HfZrN₂ (P6₃/mmc, hexagonal) was studied in PET-OMat-S (machine-learned potential), where its shear modulus (Hill average) equals 159.1 GPa, its Young's modulus (Hill average) equals 389.9 GPa, its elastic constant C11 equals 452.4 GPa, its elastic constant C12 equals 136.5 GPa, its elastic constant C13 equals 129.0 GPa and its elastic constant C33 equals 436.4 GPa.
Rb₂NaBeF₆ (Fm3̄m, cubic) was studied in PBEsol, where its shear modulus (Hill average) equals 21.45 GPa, its Young's modulus (Hill average) equals 55.69 GPa, its elastic constant C11 equals 69.15 GPa, its elastic constant C12 equals 34.32 GPa, its elastic constant C44 equals 24.66 GPa and its Poisson's ratio (Hill average) equals 0.298.
Nb₄CrMoB₄ (P4/m, tetragonal) was studied in MACE-MPA-0 (machine-learned potential), where its shear modulus (Hill average) equals 169.2 GPa, its Young's modulus (Hill average) equals 427.0 GPa, its elastic constant C11 equals 490.0 GPa, its elastic constant C12 equals 187.1 GPa, its elastic constant C13 equals 203.6 GPa and its elastic constant C33 equals 519.5 GPa.
Within PBEsol, CaPb₃F₈ (Pm3̄m, cubic) is found to have a shear modulus (Hill average) of 27.35 GPa, a Young's modulus (Hill average) of 73.54 GPa, a highest zone-centre vibration of the computed cell of 346.1 cm⁻¹, an energy of mixing from CaF2 and PbF2 in the Fm-3m structure of 11.78 meV/atom, a Poisson's ratio (Hill average) of 0.344 and a longitudinal speed of sound in a polycrystal of 4.058 km/s.
Sc₂Hf₂Pd₉Pt₃ (Fmm2, orthorhombic) was studied in PET-OMat-S (machine-learned potential), where its shear modulus (Hill average) equals 77.16 GPa, its Young's modulus (Hill average) equals 201.2 GPa, its energy relative to the I4/mmm order equals 2.474 meV/atom, its Poisson's ratio (Hill average) equals 0.304, its longitudinal speed of sound in a polycrystal equals 4.620 km/s and its transverse speed of sound in a polycrystal equals 2.452 km/s.
Ba2MgF6 (I4/mmm) was studied in PET-MAD-S 1.6+D3(BJ) (machine-learned potential), where its shear modulus (Hill average) equals 40.35 GPa, its Young's modulus (Hill average) equals 101.5 GPa, its elastic constant C11 equals 143.3 GPa, its elastic constant C12 equals 33.78 GPa, its elastic constant C13 equals 44.44 GPa and its elastic constant C33 equals 101.3 GPa.
CoNi5Si3 (Amm2) was studied in MACE-MPA-0 (machine-learned potential), where its shear modulus (Hill average) equals 75.75 GPa, its Young's modulus (Hill average) equals 201.1 GPa, its Poisson's ratio (Hill average) equals 0.327, its longitudinal speed of sound in a polycrystal equals 6.328 km/s, its transverse speed of sound in a polycrystal equals 3.208 km/s and its elastic Debye temperature equals 482.2 K.
Within PET-MAD-S 1.6 (machine-learned potential), CuAg₂Pd (I4/mmm, tetragonal) is found to have a shear modulus (Hill average) of 48.81 GPa, a Young's modulus (Hill average) of 128.5 GPa, an elastic constant C11 of 150.9 GPa, an elastic constant C12 of 100.7 GPa, an elastic constant C13 of 98.68 GPa and an elastic constant C33 of 155.0 GPa.